Calculated properties

tetragonal V5Mo4Cr [P4/mmm, No. 123]
functional: r2SCAN
log moment slope with log volume: 7.17
hydrostatic bulk modulus: 200 GPa

orthorhombic Mg2GeTe4 [Pnma, No. 62]
functional: HSE06
calculated least direct gap: 1.24 eV
calculated band gap with spin-orbit coupling: 0.90 eV
calculated least direct gap with spin-orbit coupling: 1.02 eV

triclinic MoSe4At [P-1, No. 2]
functional: r²SCAN+rVV10
energy above hull: 27 meV/atom
density: 6.11 g/cm³
formation energy with spin-orbit coupling: -0.342 eV/atom

tetragonal CdSnN2 [I-42d, No. 122]
functional: r2SCAN
formation energy: 0.1 eV per atom

cuprous oxide (110) with a cubic cadmium sulfide (110) overlayer
functional: r²SCAN+rVV10
shortest distance across: 2.14 Å

monoclinic K2AgAs3Se6 [P2_1/c, No. 14]
functional: r²SCAN+rVV10
energy above hull: 0.0 meV/atom
cohesive energy: 3.07 eV/atom
density: 4.40 g/cm³

trigonal Mg2Al2S2Se3 [P-3m1, No. 164]
functional: DD-RSH-CAM
calculated smallest direct gap: 2.930 eV

Ti2Si [I4/mcm]
functional: PBEsol
elastic constant C33: 308.1 GPa
elastic constant C44: 131.8 GPa
Poisson's ratio (Hill average): 0.212
longitudinal speed of sound in a polycrystal: 8.005 km/s
transverse speed of sound in a polycrystal: 4.838 km/s
elastic Debye temperature: 643.8 K